Computed values

Pd3Pt5Se8 [P2/m, #10], temperature: 300, grain: 50 by Boltzmann equation in r2SCAN -> mean phonon Γ/ω at 300 K (r2SCAN BTE) 0.49 %, wave-like tunneling fraction of the lattice thermal conductivity at 300 K from the Boltzmann transport equation with r2SCAN 0.90 %
TlNiAlF6 [P312] by r2SCAN+U -> TCW -0.79 K